GGA-PBEsol predicts that KMg4Sb3 [R-3m, No. 166] ((0001)-plane biaxial strain: +3%, cell clamped out of plane) has a lowest optical phonon frequency at Γ (imaginary shown as negative) of 45.87 cm⁻¹.
r²SCAN+D4 gives SrThCl6 [R-3] (+2.25% shear strain between [11-20] and [0001]) a lowest optical phonon frequency at Γ (imaginary shown as negative) of 49.14 cm⁻¹, a direction-averaged optical dielectric constant of 2.820 and a polarization-averaged long-wavelength refractive index of 1.679.
GGA-PBEsol gives I3In2Na [Immm, No. 71] a lowest optical phonon frequency at Γ (imaginary shown as negative) of 17.00 cm⁻¹, a direction-averaged optical dielectric constant of 6.558 and a polarization-averaged long-wavelength refractive index of 2.561.
MACE-MPA-0 (machine-learned potential) gives AgAsCa2 [Fm-3m, No. 225] a lowest optical phonon frequency at Γ (imaginary shown as negative) of 86.06 cm⁻¹.
GGA-PBEsol predicts that W2Cu [P-3m1] has a lowest optical phonon frequency at Γ (imaginary shown as negative) of 67.90 cm⁻¹.
Stillinger-Weber (force field) predicts that 8H-ZnS [P63mc] (-2.4% biaxial strain in the (10-10) plane) has a lowest optical phonon frequency at Γ (imaginary shown as negative) of 37.01 cm⁻¹.
r²SCAN predicts that AsGaIn5Sb5 [P3m1, No. 156] has a lowest optical phonon frequency at Γ (imaginary shown as negative) of 24.44 cm⁻¹.
WC predicts that Ru3Ti [Pm-3m, No. 221] (at the lattice parameters of TiCo3) has a lowest optical phonon frequency at Γ (imaginary shown as negative) of 231.9 cm⁻¹.
r²SCAN gives Pb2SSnTe2 [P3m1, No. 156] (under an applied pressure of 6 GPa) a lowest optical phonon frequency at Γ (imaginary shown as negative) of 57.07 cm⁻¹.
PET-OMat-S (machine-learned potential) predicts that Cd2P3SbSn2 [C2, No. 5] (biaxial ε_∥ = +4.5%, (010) plane) has a lowest optical phonon frequency at Γ (imaginary shown as negative) of 48.75 cm⁻¹.
GGA-PBEsol predicts that CuGeTi2 [P4/mmm, No. 123] (biaxial ε_∥ = -1%, (001) plane) has a lowest optical phonon frequency at Γ (imaginary shown as negative) of 130.3 cm⁻¹.
GGA-PBEsol predicts that Cu3MnTe4 [P-43m, No. 215] has a lowest optical phonon frequency at Γ (imaginary shown as negative) of 55.94 cm⁻¹.
GGA-PBEsol gives Na2S4SnSr [I-42m, No. 121] a lowest optical phonon frequency at Γ (imaginary shown as negative) of 51.21 cm⁻¹, a direction-averaged optical dielectric constant of 5.465, a polarization-averaged long-wavelength refractive index of 2.338 and an extraordinary minus ordinary refractive index of 0.015.
GGA-PBEsol predicts that Ti2Ge [I4/mcm] has a lowest optical phonon frequency at Γ (imaginary shown as negative) of 118.8 cm⁻¹.
PET-MAD-S 1.6 (machine-learned potential) gives Nb7Ta2 [C2/m, No. 12] (biaxial ε_∥ = -2%, (100) plane) a lowest optical phonon frequency at Γ (imaginary shown as negative) of 73.18 cm⁻¹.
r²SCAN predicts that LiTaIrAl [F-43m] (+3% biaxial strain in the (001) plane) has a lowest optical phonon frequency at Γ (imaginary shown as negative) of 153.8 cm⁻¹, a direction-averaged optical dielectric constant of 19.07 and a polarization-averaged long-wavelength refractive index of 4.367.